Computed values

We ran MACE-MPA-0 (machine-learned potential) on Y₃PtAl₃Sn₂ [P6̄2m, no. 189] and found that its cell volume (Z = 1) is 200.5 Å³.
When AgCuAl₂ [R3m, no. 160] is calculated with optB86b-vdW, the unit cell volume (hexagonal axes) is 181.7 Å³ and the number of formula units Z is 3.
When BaSrZn₂ [R3m, no. 160] is calculated with r2SCAN+rVV10, the volume of the conventional unit cell (hexagonal axes, 12 atoms) is 436.0 Å³ and the volume per atom is 36.33 Å³.
When GaAl₂P₃ [P3m1, no. 156] is calculated with LDA, the unit cell volume is 241.9 Å³ and the number of formula units Z is 2.
When TeS2 [R-3m] is calculated with r2SCAN+D3(BJ), the volume of the unit cell (hexagonal axes) is 223.7 Å³ and the number of formula units Z is 3.
When Y6MgIn [Pm-3] is calculated with r²SCAN, the unit cell volume (8 atoms) is 238.5 Å³.
We ran LDA on BaZnBiF [P4/nmm, no. 129] and found that its cell volume V is 185.1 Å³ and its number of atoms in the cell is 8.
We ran GGA-PBEsol on LaYPdZn [Amm2, no. 38] and found that its unit-cell volume (8 atoms) is 190.0 Å³ and its volume per atom is 23.75 Å³.
We ran r²SCAN on Au₂CuSb₂Sn [R3m, no. 160] (remark: doubtful: it relaxed to a cell whose proportions differ from the given one's by over 8%) and found that its unit cell volume (hexagonal axes, 18 atoms) is 438.2 Å³.
When TaMoRu₃Co₃ [Pm, no. 6] is calculated with SevenNet-l3i5 (machine-learned potential), the cell volume V (Z = 1) is 106.6 Å³.
When rock-salt calcium monosulfide [Fm3̄m, no. 225] is calculated with r2SCAN0, the cell volume V (Z = 4) is 184.8 Å³.
When C₂H₁₂Ga₂N₂ [P2₁/c, no. 14] is calculated with rVV10, the unit-cell volume (36 atoms) is 340.6 Å³ and the volume per atom is 9.461 Å³.
We ran r²SCAN on Pd₃Cu [P3̄m1, no. 164] and found that its volume of the conventional unit cell (Z = 3) is 170.2 Å³.
We ran HSE06 on TaNbRh₆Co₆Al₂ [Imm2, no. 44] (remark: doubtful: the cell may not be fully relaxed) and found that its cell volume V is 406.0 Å³ and its number of formula units Z is 2.
We ran GGA-PBEsol on burnt lime (CaO) and found that its cell volume is 108.4 Å³, its number of formula units Z is 4 and its volume per atom is 13.55 Å³.
We ran r2SCAN+rVV10 on GdTh₂SbAs₂ [P6₃/mmc, no. 194] and found that its conventional cell volume is 337.8 Å³, its number of atoms in the cell is 12 and its volume per atom is 28.15 Å³.
We ran LDA on Al₃B₃N₄P₂ [Cm, no. 8] and found that its cell volume (Z = 2) is 282.7 Å³.
When B19 VPt [Pmma] is calculated with GGA-PBEsol, the cell volume V is 55.13 Å³ and the number of formula units Z is 2.
When In2Ga3Al3N8 [Pm] is calculated with PET-OMAD-S (machine-learned potential), the cell volume is 192.3 Å³ and the number of atoms in the cell is 16.
We ran SOGGA on RePt₃O₆ [Cmmm, no. 65] and found that its unit cell volume (Z = 2) is 223.7 Å³.
We ran r²SCAN on HfZr3O8 [I-42m] and found that its unit cell volume is 270.0 Å³ and its number of formula units Z is 2.
When silver thioaluminate (AgAlS₂) [Pna2₁, no. 33] is calculated with GGA-PBEsol, the cell volume V is 331.7 Å³ and the number of atoms in the cell is 16.
We ran r2SCAN+U on Li₅Fe₂O₇ [Cc, no. 9] and found that its unit-cell volume (56 atoms) is 591.9 Å³ and its volume per atom is 10.57 Å³.
We ran r²SCAN on MnTaMoIr [P4/nmm, no. 129] (remark: doubtful) and found that its cell volume V (8 atoms) is 122.5 Å³.